Q: What does anisotropic Eliashberg theory in r²SCAN give for Zr2InC MAX phase (P63/mmc)?
A: The superconducting temperature by anisotropic Eliashberg theory in r2SCAN is 0.0 K.

Task: estimate the anisotropic Eliashberg theory in r²SCAN result for NiPt₃Si₄ (P2₁/m).
Answer: superconducting temperature by anisotropic Eliashberg theory in r2SCAN 0.2 K